## PdBaP [P-6m2, no. 187]
r2SCAN+SOC results
remark: doubtful
electronic density of states near the Fermi level (within about 0.4 eV): 0.671 states/eV per atom

## Mg4FePt5Pd4 [Cm], middle pair
DFT-r2SCAN results
electronic density of states near the Fermi level (within about 0.4 eV): 0.506 states/eV per atom
degree of spin polarisation around E_F: -18.21 %
total spin magnetic moment of the cell: 7.816 μ_B
largest on-site spin moment: 3.491 μ_B
E_int of the pair (< 0 for attraction): 1.000 eV

## WVTa4 [Pmma, no. 51]
GAM results
electronic density of states near the Fermi level (within about 0.4 eV): 1.244 states/eV per atom
relative energy vs. Pmmm ordering: -0.710 meV atom⁻¹

## Cu2MgO3 [Pmmn, no. 59], tantalum-for-magnesium substitution, 1 in 8
r2SCAN+D3(BJ)-ATM results
electronic density of states near the Fermi level (within about 0.4 eV): 0.418 states/eV per atom

## Cu6GaSn [P-6m2]
DFT-PBEsol results
electronic density of states near the Fermi level (within about 0.4 eV): 0.290 states/eV per atom

## Mo5WN3 [P3m1, no. 156]
OFR2 results
electronic density of states near the Fermi level (within about 0.4 eV): 0.578 states/eV per atom

## LaIr2Al3 [Cmcm], neutral Al-on-La antisite, 24-atom cell
r2SCAN+SOC results
electronic density of states near the Fermi level (within about 0.4 eV): 0.425 states/eV per atom

## Rh4MgCa3N4 [I-42m, no. 121]
DFT-PBEsol results
electronic density of states near the Fermi level (within about 0.4 eV): 0.423 states/eV per atom
shear modulus (VRH average): 53.67 GPa
isotropic Young's modulus in the Voigt–Reuss–Hill (VRH) scheme: 139.6 GPa
enthalpy of mixing ΔH_mix from the P42/mmc end members CaRhN and MgRhN: 0.958 meV atom⁻¹
ν_VRH: 0.301
polycrystalline longitudinal elastic wave velocity v_l: 5.757 km/s

## AgCuV3 [Cmcm, no. 63]
r2SCAN+SOC results
electronic density of states near the Fermi level (within about 0.4 eV): 0.775 states/eV per atom
enthalpy of mixing ΔH_mix from the I4/mmm end members V3Ag2 and V3Cu2: 53.28 meV atom⁻¹

## InPd4Sr [F-43m, no. 216]
DFT-HSE06 results
electronic density of states near the Fermi level (within about 0.4 eV): 0.307 states/eV per atom

## Al3Ni2Ru4Ti3 [P-3m1, no. 164], P-3m1 order with 33% unlike pairs
DFT-PBEsol results
electronic density of states near the Fermi level (within about 0.4 eV): 0.445 states/eV per atom
degree of spin polarisation around E_F: 2.10 %
largest on-site spin moment: 0.146 μ_B
energy difference ΔE with respect to the P-3m1 arrangement having 67% dissimilar-atom pairs: -2.725 meV atom⁻¹

## Ta2NbMoSe8 [Pmm2]
r2SCAN-L results
electronic density of states near the Fermi level (within about 0.4 eV): 0.590 states/eV per atom

## Pt6CrV [P4/mmm, no. 123], gold-for-platinum substitution (next to 8 Pt and 4 V), 1 in 24
optPBE-vdW results
electronic density of states near the Fermi level (within about 0.4 eV): 0.975 states/eV per atom
degree of spin polarisation around E_F: 57.59 %
total spin magnetic moment of the cell: 16.05 μ_B
largest on-site spin moment: 2.944 μ_B

## AgAu6 [P4/mmm, no. 123], nickel-for-gold substitution (12-fold site), 1 in 24
DFT-r2SCAN results
electronic density of states near the Fermi level (within about 0.4 eV): 0.359 states/eV per atom

## Y4C5 [Pbam, no. 55], phosphorus-for-carbon substitution (site 1 of 3), 1 in 20
DFT-r2SCAN results
remark: doubtful: the cells may differ in a second way, such as a distortion that only some of them made, so their differences needn't come from the stated change
electronic density of states near the Fermi level (within about 0.4 eV): 0.318 states/eV per atom